Computed values

With r²SCAN+rVV10, we obtain for CsLiCe₂S₄ (Cmcm) a magnetic moment of 0.00 μB per formula unit. With DFT-r2SCAN, we obtain for Nb₇Ge (F4₁32) a total magnetic moment of 0.00 μB/formula unit. With PBE+U, we obtain for Li₄CrMnO₆ (C2/c) (remark: another spin order may be lower) a total spin moment of 5.00 μB/formula unit. Calculations on CdIn₄P₄Se (R3m) with r²SCAN+rVV10 yield a net magnetisation of 0.00 μB per formula unit. With r²SCAN+rVV10, we obtain for HgZnSnGeP₄ (I-4) a net magnetic moment of 0.00 μB per formula unit. With DFT-r2SCAN, we obtain for CaTi₅O₁₁ (Pnma) a magnetic moment of 0.00 μB/formula unit. Calculations on LaFe2Si (R3m) with DFT-r2SCAN yield a total spin moment per formula unit of 3.16 μB. Calculations on CeAg3As2 (P-3m1) with rMS-RPBEl (remark: another spin order may be lower) yield a net moment per formula unit of 0.98 μB. With DFT-r2SCAN, we obtain for Na2CaTa2Nb2O8 (Pbcm) a magnetic moment of 0.00 μB/formula unit. With r²SCAN+rVV10, we obtain for LiAgSe₂ (P2₁/c) a total magnetic moment of 0.00 μB/formula unit. Calculations on FeGaO₄ (I4₁md) with HSE12s yield a magnetic moment of 0.00 μB per formula unit. With r²SCAN+rVV10, we obtain for TlAgCdSe2 (R3m) a magnetic moment of 0.00 μB/formula unit.